[DFT-r2SCAN] La8In (space group C2/m, no. 12): mean Bader effective charge Q_B of La = 0.20 e, mean Bader effective charge Q_B of In = -1.59 e
[DFT-r2SCAN] Sc6CuTe2 (space group P-62m) (remark: metallic, and in good metals electrons carry most of the heat): Pugh ratio (K/G) = 1.59, v_l = 5.32 km s⁻¹, transverse speed of sound = 3.11 km s⁻¹, mean sound velocity v_m = 3.45 km s⁻¹, Debye temperature = 367 K, minimum lattice contribution to the thermal conductivity = 0.82 W/m·K
[DFT-r2SCAN] YMgPt2Al2 (space group P-3m1): mean Bader effective charge Q_B of Y = 1.81 e, mean Bader effective charge Q_B of Mg = 1.60 e, mean Bader effective charge Q_B of Pt = -3.29 e, mean Bader effective charge Q_B of Al = 1.58 e
[TM] Cu3TaS3Te (space group R3m, no. 160), +2.25% shear strain between [0001] and [1-100]: total energy per atom referenced to zero strain = 1.063 meV per atom, shear component of the stress tensor = 0.772 GPa